DFT results

- LiBr·H2O [Cmcm, orthorhombic], interstitial H diffusion, ion charge: 1, path: the easiest that leads in all three directions: r2SCAN on a learned potential's paths activation energy for migration in all three dimensions 0.38 eV
- tetragonal WSi2, interstitial Si diffusion, path: the easiest that leads in all three directions: r2SCAN on a learned potential's paths activation energy for migration in all three dimensions 2.15 eV